First-principles data

With r²SCAN, we obtain for AlCo6Si (space group #123) an E_hull of 18 meV per atom, a cohesive energy E_c of 4.82 eV per atom, a DOS at E_F of 0.41 per eV per atom, a band value of the electronic specific heat coefficient of 7.76 mJ/(mol K²) and a ρ_calc of 7.73 g cm⁻³. With PBEsol+DMFT, we obtain for Ni2Pd2Hf3P4 (space group #6) an electronic specific-heat coefficient γ of 3.44 mJ/(mol K²). Experimentally, In2Se3 (α) has a heat capacity of 125.5 J/(mol K) (298.15 K). With r²SCAN+rVV10, we obtain for In2Se3 (space group #12) a molar heat capacity at constant volume at 50 K of 54.5 J/(mol K), a molar heat capacity at constant volume at 100 K of 95.0 J/(mol K), a molar heat capacity at constant volume at 200 K of 116.0 J/(mol K), a molar heat capacity at constant volume at 298 K of 120.5 J/(mol K), a molar heat capacity at constant volume at 600 K of 123.5 J/(mol K) and a molar heat capacity at constant volume at 1000 K of 124.5 J/(mol K). With r²SCAN, harmonic, at constant volume, we obtain for ZnH2 (space group #122) a constant-volume heat capacity at 298 K (r2SCAN, harmonic approximation) of 38.1 J/(mol K).